First-principles data

Zr4Si2CN (P-3m1) by PBEsol => compression modulus 170 GPa
BaNiTiS$_3$ (#63) by r2SCAN => compression modulus 76 GPa
RhPd$_2$Zn$_3$Ga$_3$ (#189) by r2SCAN => compression modulus 123 GPa
V$_3$Ru$_5$CuGe (#166) by r2SCAN => compression modulus 266 GPa